First-principles data

crystal, space group, system, theory, remark, result
CaV(PO4)2, #12, -, r2SCAN+U, -, magnetic moment per atom 0.00 μB per atom
KNaMg2Sn4O10F2, C2/m, -, hybrid DFT (HSE06), -, conduction-band effective mass 0.44 m0
ScMnSb2, #129, -, DFT (r2SCAN), -, ρλ along the worst axis 209 ×10⁻¹⁶ Ω m²
Y2NiPt3Al4, #115, -, DFT (r2SCAN), -, Y 4d PDOS per atom integrated over occupied states 1.9; occupied Y 4d band center relative to the Fermi level -2.63 eV; Ni 3d PDOS per atom integrated over occupied states 8.9; occupied Ni 3d band center relative to the Fermi level -2.05 eV; Pt 5d PDOS per atom integrated over occupied states 9.0; occupied Pt 5d band center relative to the Fermi level -4.09 eV
FrRb2Sb, Fm-3m, -, r2SCAN+rVV10 shifted to the HSE06 gap, -, static index of refraction (electronic only) 2.67; electronic contribution to the dielectric constant 7.11; n(589 nm) 3.36; direct optical absorption onset E_onset at 1 μm⁻¹ 1.36 eV; computed onset–gap separation (E_onset − E_gap) 0.14 eV; direct optical absorption onset E_onset at 10 μm⁻¹ 1.86 eV
BiSb3Te6, #160, temp. 300 K, r2SCAN+rVV10, -, median mean free path (MFP) of heat-conducting phonons 15 nm; median group speed of heat-conducting phonon modes 1.3 km/s; median heat-carrier lifetime 12 ps
UHf3N4, R-3m, -, DFT (r2SCAN), the magnetic order is undecided, maximum local magnetic moment 1.59 Bohr magnetons; magnetization 0.24 T; magnitude of the spin polarisation P at the Fermi energy 19 %; energy of the lowest non-ferromagnetic order relative to the ferromagnetic state 0.0 meV per magnetic atom
Sr2CoF6(001), #14, "top layer F, then Co, from the bulk band edges", r2SCAN+U, -, CBM depth below vacuum 2.92 eV
Zr2Ru5GeB2, #127, -, DFT (r2SCAN), -, average Bader volume per Zr atom 12.2 Å³; average Bader volume per Ru atom 15.9 Å³; average Bader volume per Ge atom 13.5 Å³; average Bader volume per B atom 7.7 Å³
Co4Ni3Pd, #12, -, DFT (r2SCAN), -, modulus of elasticity in shear 77.4 GPa; Young modulus 207 GPa; Poisson ratio (ν) 0.34; mass density 9.54 g/cm³; bulk modulus under hydrostatic loading 211 GPa; universal elastic anisotropy index 2.9
coesite (silicon dioxide), -, "nitrogen substituting for oxygen, 8f (0.21, 0.46, 0.98)", r2SCAN with HSE06 band edges, -, (+1/0) defect level above the top of the valence band 1.35 eV; (+1/0) defect level below the bottom of the conduction band 6.36 eV; (0/−1) defect level above the top of the valence band 3.58 eV; (0/−1) defect level below the bottom of the conduction band 4.12 eV
Sn2MoO6, #150, -, r2SCAN+U, -, E above hull 88 meV atom⁻¹; mass density 6.72 g/cm³; formation energy with SOC -1.902 eV per atom
AgSn2BrCl4, #12, -, hybrid DFT (HSE06), -, computed direct gap Eg^dir 3.46 eV; computed band gap including spin-orbit coupling 3.22 eV; computed min. direct gap (incl. SOC) 3.39 eV
LaPdIn6, #123, -, DFT (r2SCAN), -, free-carrier plasma energy without interband screening 4.47 eV; minimum unscreened plasma energy over polarizations 3.46 eV; lowest bulk plasmon energy 11.73 eV; quasi-static Q_LSPR (−ε1/ε2) at 633 nm 0.09; solar-weighted absorptance of an optically thick sample 35 %; luminous transmittance of a 10 nm thick film 15 %
Sr6SeS5, #12, "strontium vacancy, Wyckoff position 8j (0.25, 0.33, 0.75)", r2SCAN+rVV10 with HSE06 band edges, -, zero-phonon transition energy for electron capture by the q = -1 defect 2.21 eV; relaxation energy for electron capture in charge state -1 0.50 eV; mean phonon energy ħω for electron capture at q = -1 23 meV; lower bound on the electron–phonon coupling strength (Huang–Rhys S) for electron capture at defect charge -1 21.6; classical electron capture barrier for charge state -1 1.48 eV; emission maximum assuming radiative electron capture by a center of charge -1 1.72 eV
PrMg12, I4/mmm, -, DFT (r2SCAN), -, interstitial electron count per f.u. 8.43